First-principles data

r²SCAN with HSE06 band edges predicts that a Ni-on-Zn substitution in ZnBeGe2As4 [I-42m] (at the defect's most favorable μ limit) has an E_form (EF at midgap) of 0.81 eV.

r²SCAN predicts that Gd3LaS6 [P2_1/m] has a conduction-band density-of-states effective mass of 0.85 m_0, an effective density of states for electrons at T = 300 K of 2e+19 cm^-3, a spacing of the two lowest conduction bands in the spin channel of the CBM of 0.53 eV, an effective hole mass of 0.77 m_0, a density of states effective mass of holes of 0.96 m_0 and an effective density of states for holes at T = 300 K of 2.4e+19 cm^-3.

r²SCAN gives Ni8P [I4/mmm] an average Bader volume of Ni of 10.1 Å³ and an average Bader volume of P of 12.6 Å³.

r²SCAN+U gives FeSiF6 [P-1] a site-averaged Fe spin moment (incl. induced contributions) of 4 Bohr magnetons.

r²SCAN predicts that ZrNiAl2 [Pnma] has an electric field gradient (EFG) Vzz at zirconium nuclei of -5.44 ×10²¹ V/m², a Zr quadrupolar asymmetry parameter ηQ of 0.63, a magnitude of e²qQ/h at the Zr site of 23.2 MHz, a max. NQR freq. (Zr) of 6.52 MHz, an electric field gradient (EFG) Vzz at nickel nuclei of 4.46 ×10²¹ V/m² and a Ni quadrupolar asymmetry parameter ηQ of 0.22.

r²SCAN + spin-orbit coupling predicts that VTe2 [R3m] has a magnetic anisotropy constant K of -2.49 MJ/m³ and an anisotropy energy E_ani of -1.2 meV per magnetic atom.

r²SCAN gives Zn2Au6Mn [C2/m] an average Bader charge of Mn of 1.03 e, an average Bader charge of Au of -0.36 e and an average Bader charge of Zn of 0.58 e.

r²SCAN gives SiGe [Imm2] (-2.4% biaxial strain in the (001) plane, other dimensions held) a lowest optical-branch frequency at the BZ center (negative for an imaginary mode) of 102.7 cm⁻¹.

r²SCAN predicts that Sn4AgCa5 [P4/mmm] has an imaginary part of the dielectric constant due to interband transitions at 0.5 eV of 43, an imaginary part of the dielectric constant due to interband transitions at 0.75 eV of 30, an imaginary part of the dielectric constant due to interband transitions at 1 eV of 24, an imaginary part of the dielectric constant due to interband transitions at 1.25 eV of 22, an imaginary part of the dielectric constant due to interband transitions at 1.5 eV of 14 and an imaginary part of the dielectric constant due to interband transitions at 2 eV of 8.3.

LDA gives Ag3CoC6As6 [P-31m] (remark: doubtful: it relaxed to a cell whose proportions differ from the given one's by over 8%) a lowest optical-branch frequency at the BZ center (negative for an imaginary mode) of -66.17 cm⁻¹, a direction-averaged optical dielectric constant of 13.96 and a directionally averaged long-wavelength refractive index of 3.736.

r²SCAN predicts that CdCu2SiS4 [I-42m] (remark: signs depend on the cell's orientation) has an electronic part of the linear electro-optic coefficient r41 of 0.37 pm/V and an electronic part of the linear electro-optic coefficient r63 of 0.37 pm/V.

r²SCAN predicts that a (10-1)-oriented CaSrSiO4 surface [P2_1/m] (top layer Ca, then O) has an E_surf of 0.61 J m-2.